Computed values

compound & theory & remark & result \\
\hline
NiAl₃:Pb (2 Pb_Al per 24 Al sites) & r²SCAN & it fails the test of stability & volume change on formation from the elements -3.13 %; formation enthalpy ΔH_f -0.316 eV/atom; reaction energy for formation from competing phases 0.095 eV/atom \\
NiSb2 with Ag on 2 of 8 Ni sites and In on 8 of 16 Sb sites & r²SCAN & it fails the test of stability & volume change on formation from the elements -6.54 %; formation enthalpy ΔH_f -0.126 eV/atom; reaction energy for formation from competing phases 0.097 eV/atom \\
doubly substituted Pd₈Al₂₁ (Pd → Zn at 6 of 16 Pd sites, Al → Ga at 21 of 42 Al sites) & r²SCAN & it fails the test of stability & volume change on formation from the elements -4.35 %; formation enthalpy ΔH_f -0.255 eV/atom; reaction energy for formation from competing phases 0.094 eV/atom \\
crystalline AuPb₃ & r²SCAN & - & volume change on formation from the elements -0.934 %; formation enthalpy ΔH_f -24.24 kJ/mol; reaction energy for formation from competing phases -0.60 kJ/mol \\
Ag₉In₄:Ni (7 Ni_Ag per 36 Ag sites) & r²SCAN & it fails the test of stability & volume change on formation from the elements -7.32 %; formation enthalpy ΔH_f -0.0378 eV/atom; reaction energy for formation from competing phases 0.057 eV/atom \\
Pd5Bi2 with Cu on 8 of 20 Pd sites & r²SCAN & it fails the test of stability & volume change on formation from the elements -12.79 %; formation enthalpy ΔH_f -0.1212 eV/atom; reaction energy for formation from competing phases 0.1040 eV/atom \\
CuGa2 with Bi on 3 of 14 Ga sites & r²SCAN & it fails the test of stability & volume change on formation from the elements -6.50 %; formation enthalpy ΔH_f 0.0358 eV/atom; reaction energy for formation from competing phases 0.10 eV/atom \\
Au₅Sn:Ga (1 Ga_Sn per 4 Sn sites) & r²SCAN & - & volume change on formation from the elements -3.89 %; formation enthalpy ΔH_f -0.0298 eV/atom; reaction energy for formation from competing phases 0.0365 eV/atom \\
crystalline Cu₉Ga₄ & r²SCAN & - & volume change on formation from the elements -9.95 %; formation enthalpy ΔH_f -147 kJ/mol; reaction energy for formation from competing phases -103 kJ/mol; Young's modulus 185 GPa; bulk modulus B 143 GPa; modulus of elasticity in shear 72 GPa \\
Cu2Al3 with Fe on 4 of 8 Cu sites and Pb on 1 of 12 Al sites & r²SCAN & it fails the test of stability & volume change on formation from the elements -0.567 %; formation enthalpy ΔH_f -0.132 eV/atom; reaction energy for formation from competing phases 0.062 eV/atom \\
crystalline Ni₅Sb₂ & r²SCAN & - & volume change on formation from the elements -19.6 %; formation enthalpy ΔH_f -84.7 kJ/mol; reaction energy for formation from competing phases 13.3 kJ/mol; Young's modulus 156 GPa; bulk modulus B 165 GPa; modulus of elasticity in shear 58 GPa \\
crystalline Pd₂Zn & r²SCAN & - & volume change on formation from the elements -2.96 %; formation enthalpy ΔH_f -141.60 kJ/mol; reaction energy for formation from competing phases -25.32 kJ/mol; Young's modulus 145.400 GPa; bulk modulus B 165.1 GPa; modulus of elasticity in shear 53.7 GPa \\
Au3In with Al on 3 of 6 In sites & r²SCAN & it fails the test of stability & volume change on formation from the elements -2.35 %; formation enthalpy ΔH_f -0.177 eV/atom; reaction energy for formation from competing phases 0.025 eV/atom \\
Cu5Sn4 & r²SCAN & - & volume change on formation from the elements -6.04 %; formation enthalpy ΔH_f -25.38 kJ/mol; reaction energy for formation from competing phases 14.67 kJ/mol; Young's modulus 112.500 GPa; bulk modulus B 94.6 GPa; modulus of elasticity in shear 43.2 GPa \\
Cu₅Sn₄:Bi (5 Bi_Sn per 12 Sn sites) & r²SCAN & it fails the test of stability & volume change on formation from the elements -8.73 %; formation enthalpy ΔH_f 0.0592 eV/atom; reaction energy for formation from competing phases 0.086 eV/atom \\
crystalline PdAl & r²SCAN & - & volume change on formation from the elements -6.68 %; formation enthalpy ΔH_f -180.16 kJ/mol; reaction energy for formation from competing phases -19.44 kJ/mol \\